DFT results

* Ni₂Ru₂Rh₇ [P1̄, #2]: r2SCAN Ru–Rh nearest-neighbor distance 2.59 Å, smallest nickel–nickel separation d_min 2.60 Å, Ni–Rh nearest-neighbor distance 2.60 Å
* AlInWO₆ [P312, #149], -1% biaxial strain in the (10-10) plane: r2SCAN+D3(BJ) orientationally averaged electronic relative permittivity εr,∞ 5.223, n∞ (orientational average) 2.285
* KSnSb [P6₃mc, #186]: r2SCAN+rVV10 n-type DOS effective mass 1.0 m_e, Nc at 300 K 2.5e+19 cm^-3, spacing of the two lowest CBs 0.49 eV, hole effective mass mp* 0.34 m_e, DOS effective mass m*_DOS (holes) 0.90 m_e, effective valence band density of states (300 K) 2.1e+19 cm^-3
* rutile vanadium dioxide [P4₂/mnm, #136]: r2SCAN dominant hopping parameter t for the frontier d bands 0.542 eV, frontier d-level spread 3.06 eV, bandwidth W of the frontier d states 6.07 eV, electronic dimensionality from the connectivity of the dominant hopping integrals 3
* zircon-type hafnium silicate, conduction electrons: r2SCAN + SOC thermopower at 600 K for a doping level of 1e+18 cm⁻³ -827 μV K⁻¹, thermopower at 600 K for a doping level of 1e+19 cm⁻³ -629 μV K⁻¹, thermopower at 600 K for a doping level of 1e+20 cm⁻³ -430 μV K⁻¹, thermopower at 600 K for a doping level of 1e+21 cm⁻³ -231 μV K⁻¹
* Li₂CoSnO₄ [C2, #5]: r2SCAN+U net magnetic moment μ 0.00 Bohr magnetons per atom
* C₁₃H₁₈N₄S [P1̄, #2]: r2SCAN+rVV10 calculated energy band gap 3.76 eV
* RbPbSb [P63mc]: HSE06 calculated energy band gap 0.64 eV